{"formula": "CsGaO2", "sg": "Pbca", "xc": "r²SCAN", "number of electrons in occupied 2p states per O atom": 5.1, "VBM-referenced center of mass of the occupied O 2p partial DOS [eV]": -1.28}
{"formula": "Rb8Pt3O8", "sg": "C2/m", "xc": "r2SCAN+rVV10", "number of electrons in occupied 4p states per Rb atom": 6.0, "VBM-referenced center of mass of the occupied Rb 4p partial DOS [eV]": -11.20, "number of electrons in occupied 5d states per Pt atom": 8.1, "VBM-referenced center of mass of the occupied Pt 5d partial DOS [eV]": -3.66, "number of electrons in occupied 2p states per O atom": 5.0, "VBM-referenced center of mass of the occupied O 2p partial DOS [eV]": -3.36}
{"formula": "TaNbGe2As2", "sg": "P4mm", "xc": "r²SCAN", "number of electrons in occupied 4p states per Ge atom": 2.7, "number of electrons in occupied 4s states per As atom": 1.6, "arsenic 4s band centre (filled states only, Fermi level at zero) [eV]": -11.54, "number of electrons in occupied 4p states per As atom": 3.5, "arsenic 4p band centre (filled states only, Fermi level at zero) [eV]": -3.78}
{"formula": "C8H16N2O6S", "sg": "C2/c", "xc": "r2SCAN+rVV10", "number of electrons in occupied 2p states per C atom": 2.6, "VBM-referenced center of mass of the occupied C 2p partial DOS [eV]": -4.92, "number of electrons in occupied 1s states per H atom": 0.5, "VBM-referenced center of mass of the occupied H 1s partial DOS [eV]": -6.37, "number of electrons in occupied 2p states per O atom": 4.8, "VBM-referenced center of mass of the occupied O 2p partial DOS [eV]": -3.08}
{"formula": "MgPd7Se2", "sg": "I4/mmm", "xc": "r²SCAN", "number of electrons in occupied 4d states per Pd atom": 9.3, "palladium 4d band centre (filled states only, Fermi level at zero) [eV]": -2.83, "number of electrons in occupied 4p states per Se atom": 4.3, "selenium 4p band centre (filled states only, Fermi level at zero) [eV]": -5.47}
{"formula": "K2MoBr6", "sg": "I4/m", "xc": "r2SCAN+U+rVV10", "number of electrons in occupied 3p states per K atom": 6.0, "VBM-referenced center of mass of the occupied K 3p partial DOS [eV]": -12.15, "number of electrons in occupied 4d states per Mo atom": 4.5, "VBM-referenced center of mass of the occupied Mo 4d partial DOS [eV]": -2.85, "number of electrons in occupied 4p states per Br atom": 5.4, "VBM-referenced center of mass of the occupied Br 4p partial DOS [eV]": -1.54}
{"formula": "Zr3MnIr2", "sg": "Cmmm", "xc": "r²SCAN", "number of electrons in occupied 4d states per Zr atom": 3.1, "zirconium 4d band centre (filled states only, Fermi level at zero) [eV]": -2.85, "number of electrons in occupied 3d states per Mn atom": 5.7, "manganese 3d band centre (filled states only, Fermi level at zero) [eV]": -2.50, "number of electrons in occupied 5d states per Ir atom": 8.0, "iridium 5d band centre (filled states only, Fermi level at zero) [eV]": -3.43}
{"formula": "CeNiIn", "sg": "P-62m", "xc": "r²SCAN", "number of electrons in occupied 5s states per In atom": 1.1, "indium 5s band centre (filled states only, Fermi level at zero) [eV]": -5.68, "number of electrons in occupied 5p states per In atom": 2.1, "indium 5p band centre (filled states only, Fermi level at zero) [eV]": -2.21}
{"formula": "PuPoO4", "sg": "I4_1/amd", "xc": "r2SCAN+U", "number of electrons in occupied 6d states per Pu atom": 1.3, "VBM-referenced center of mass of the occupied Pu 6d partial DOS [eV]": -3.88, "number of electrons in occupied 5f states per Pu atom": 4.7, "VBM-referenced center of mass of the occupied Pu 5f partial DOS [eV]": -1.66, "number of electrons in occupied 6p states per Po atom": 1.6, "VBM-referenced center of mass of the occupied Po 6p partial DOS [eV]": -5.20}
{"formula": "C22H30N4O6", "sg": "P-1", "xc": "r2SCAN+rVV10", "number of electrons in occupied 2p states per N atom": 3.1, "VBM-referenced center of mass of the occupied N 2p partial DOS [eV]": -5.19}
{"formula": "Pd4P", "sg": "Pm", "xc": "r²SCAN", "number of electrons in occupied 4d states per Pd atom": 9.2, "palladium 4d band centre (filled states only, Fermi level at zero) [eV]": -2.96, "number of electrons in occupied 3p states per P atom": 3.3, "phosphorus 3p band centre (filled states only, Fermi level at zero) [eV]": -5.84}
{"formula": "In2ThCl6", "sg": "P2_1/c", "xc": "r2SCAN+rVV10", "number of electrons in occupied 5s states per In atom": 1.9, "VBM-referenced center of mass of the occupied In 5s partial DOS [eV]": -1.71, "number of electrons in occupied 5p states per In atom": 0.7, "number of electrons in occupied 6d states per Th atom": 2.0, "number of electrons in occupied 5f states per Th atom": 0.6, "VBM-referenced center of mass of the occupied Th 5f partial DOS [eV]": -2.17}
{"formula": "CaLaS2", "sg": "P4/mmm", "xc": "r²SCAN", "number of electrons in occupied 5d states per La atom": 2.2, "number of electrons in occupied 4f states per La atom": 0.2, "lanthanum 4f band centre (filled states only, Fermi level at zero) [eV]": -3.15, "number of electrons in occupied 3p states per S atom": 4.9, "sulfur 3p band centre (filled states only, Fermi level at zero) [eV]": -4.66}
{"formula": "Y2SnF8", "sg": "C2/m", "xc": "r²SCAN", "number of electrons in occupied 4d states per Y atom": 0.9, "VBM-referenced center of mass of the occupied Y 4d partial DOS [eV]": -4.78, "number of electrons in occupied 5s states per Sn atom": 1.9, "VBM-referenced center of mass of the occupied Sn 5s partial DOS [eV]": -3.17, "number of electrons in occupied 5p states per Sn atom": 0.7, "VBM-referenced center of mass of the occupied Sn 5p partial DOS [eV]": -4.70}
{"formula": "K3Tl3RuO8", "sg": "C2/m", "xc": "r²SCAN", "number of electrons in occupied 4d states per Ru atom": 5.7, "ruthenium 4d band centre (filled states only, Fermi level at zero) [eV]": -3.97, "number of electrons in occupied 2p states per O atom": 4.9, "oxygen 2p band centre (filled states only, Fermi level at zero) [eV]": -3.42}
{"formula": "Ni6SiTe2", "sg": "I4mm", "xc": "r²SCAN", "number of electrons in occupied 3d states per Ni atom": 8.9, "nickel 3d band centre (filled states only, Fermi level at zero) [eV]": -2.11, "number of electrons in occupied 3p states per Si atom": 3.1, "silicon 3p band centre (filled states only, Fermi level at zero) [eV]": -5.03, "number of electrons in occupied 5s states per Te atom": 1.8, "tellurium 5s band centre (filled states only, Fermi level at zero) [eV]": -12.64}